PET-OMat-S (machine-learned potential) run on NbV5 (space group Cmmm) finished: volume of the conventional unit cell (12 atoms) = 172.0 Å³, volume per atom = 14.34 Å³
r²SCAN run on Mo2NbO6 (space group P42/mnm) finished: cell volume V = 207.0 Å³, number of formula units Z = 2, volume per atom = 11.50 Å³
GGA-PBE run on SnZr3 (space group Fm-3m) finished: unit-cell volume = 362.5 Å³, number of formula units Z = 4
r²SCAN run on BiGa2Sr2 (space group Cmmm) finished: volume of the conventional unit cell (10 atoms) = 294.4 Å³, volume per atom = 29.44 Å³
GGA-PBEsol run on InN6Sc5 (space group P-6m2) finished: unit cell volume = 161.2 Å³, number of formula units Z = 1, volume per atom = 13.44 Å³
r2SCAN+rVV10 run on PdTe2 (space group C2/m) finished: conventional cell volume (18 atoms) = 452.5 Å³
r2SCAN+rVV10 run on I8In3K3Pb (space group R-3m) finished: unit cell volume (hexagonal axes) = 2004 Å³, number of formula units Z = 3
HISS run on CoPSe (space group Pmn21) finished: cell volume (6 atoms) = 87.83 Å³
GGA-PBEsol run on Al2AsP (space group Pm) finished: cell volume V = 86.81 Å³, number of formula units Z = 1
r²SCAN run on MgPb5 (space group P63/mmc) finished: unit cell volume (Z = 2) = 362.4 Å³
HSE run on O8ScTa2Y (space group I-4) finished: unit cell volume = 277.9 Å³, number of formula units Z = 2, volume per atom = 11.58 Å³
GGA-PBE run on Fe3Mn (space group P4/mmm) finished: unit cell volume = 45.48 Å³, number of atoms in the cell = 4
r²SCAN run on Cs2AuF5 (space group C2/m) finished: unit cell volume (Z = 4) = 707.8 Å³
LDA run on GeN2Zn (space group R-3m) finished: volume of the conventional unit cell (hexagonal axes, 12 atoms) = 112.3 Å³, volume per atom = 9.357 Å³
r²SCAN run on Ac2PS (space group R-3m) finished: volume of the unit cell (hexagonal axes, Z = 3) = 359.2 Å³
r²SCAN run on PtSi2Ti2 (space group P4/mbm) finished: unit cell volume (Z = 2) = 146.9 Å³
r²SCAN run on RuTiV2 (space group Immm) finished: unit cell volume (Z = 2) = 111.3 Å³
r²SCAN run on BaGa2GeS6 (space group P1) finished: volume of the unit cell (10 atoms) = 236.6 Å³, volume per atom = 23.66 Å³
r²SCAN run on HK2NbO4 (space group Cm) finished: unit cell volume = 215.0 Å³, number of atoms in the cell = 16
GGA-PBE run on NbPPt (space group P-6m2) finished: volume of the unit cell (Z = 1) = 47.94 Å³
r²SCAN run on CZn2 (space group P63/mmc) (remark: doubtful) finished: unit cell volume (Z = 2) = 83.68 Å³, volume per atom = 13.95 Å³
vdW-DF3-opt2 run on Mn15Si26 (space group I-42d) finished: cell volume (Z = 4) = 1943 Å³
GGA-PBE run on trigonal LiNbO3 finished: unit-cell volume (hexagonal axes) = 327.0 Å³, number of formula units Z = 6
GGA-PBE run on CrMoN2 (space group P63/mmc) (remark: doubtful) finished: conventional cell volume = 73.50 Å³, number of formula units Z = 2
GGA-PBEsol run on CrSi (space group P212121) finished: unit cell volume (Z = 4) = 94.03 Å³
r2SCAN+rVV10 run on BaBr3Li (space group Ama2) finished: cell volume V = 575.4 Å³, number of atoms in the cell = 20
r²SCAN run on HfN3Ta (space group Ibca) finished: unit cell volume (80 atoms) = 968.8 Å³
GFN1-xTB (tight binding) run on B4P3Sb (space group P-43m) finished: conventional cell volume = 104.5 Å³, number of formula units Z = 1, volume per atom = 13.06 Å³
r²SCAN run on CaGeO7SiZr (space group P1) finished: unit cell volume = 142.6 Å³, number of formula units Z = 1, volume per atom = 12.96 Å³
r²SCAN run on Ga2PoSe4 (space group I4/m) finished: volume of the unit cell (Z = 2) = 386.1 Å³, volume per atom = 27.58 Å³
GGA-PBEsol run on defect chalcopyrite HgGa2Se4 (space group I-4) finished: volume of the conventional unit cell = 354.8 Å³, number of formula units Z = 2, volume per atom = 25.34 Å³
r²SCAN run on AcScMoO6 (space group P312) finished: volume of the unit cell (Z = 1) = 130.0 Å³, volume per atom = 14.44 Å³